First-principles data

mercuric telluride (HgTe) in F4̄3m, no. 216 was studied in HSE06+SOC, where its undoped conductivity over relaxation time (300 K) equals 0.55 ×10¹⁸ per Ω m s, its undoped conductivity over relaxation time (600 K) equals 1.4 ×10¹⁸ per Ω m s and its undoped conductivity over relaxation time (900 K) equals 2.5 ×10¹⁸ per Ω m s. Within r2SCAN+U, KCaUCl6 in P-31c is found to have a rms displacement along one axis at 298 K (K) of 0.188 Å, a rms displacement along one axis at 298 K (Ca) of 0.173 Å, a rms displacement along one axis at 298 K (U) of 0.169 Å and a rms displacement along one axis at 298 K (Cl) of 0.215 Å.